| crystal | method | remark | result |
|---|---|---|---|
| Ta2AlC (0001) [P6_3/mmc]/V2O5 (001) [P2_1/m] Schottky contact | r2SCAN+rVV10 with HSE06 band edges | this method failed a lab check: a barrier's change between two metals on one substrate | electron barrier 0.23 eV; hole barrier 2.60 eV |
| CoAl (100) [Pm-3m]/Cu2HgSiS4 (010) [Pmn2_1] Schottky contact | r2SCAN+rVV10 with HSE06 band edges | this method failed a lab check: a barrier's change between two metals on one substrate | electron barrier 0.73 eV; hole barrier 0.91 eV |
| ScCo on AlGaAs2(110) | r2SCAN with HSE06 band edges | this method failed its lab check | electron barrier 0.66 eV; hole barrier 1.07 eV |
| IrO2/GaP (001) | r2SCAN with HSE06 band edges | this method failed a lab check: a barrier's change between two contacts on one III–V crystal; this method failed a lab check: a barrier's change between two nitrides or other such compounds on Si or Ge | electron barrier 1.46 eV; hole barrier 0.77 eV |
| Cr3Ga on O-terminated diamond(111) | r2SCAN with HSE06 band edges | this method failed its lab check | electron barrier 2.61 eV; hole barrier 2.69 eV |
| Mg(0001) on CaF2(111) (fluorite structure) | r2SCAN+rVV10 with HSE06 band edges | - | electron barrier 2.29 eV |
| Ru on SiGe(110) | r2SCAN with HSE06 band edges | - | electron barrier 0.78 eV; hole barrier 0.26 eV |
| Mo (100) [Im-3m]/GeTe (11-20) [R3m] Schottky contact | r2SCAN+rVV10 with HSE06 band edges | this method failed a lab check: a barrier's change between two metals on one substrate | electron barrier 0.70 eV |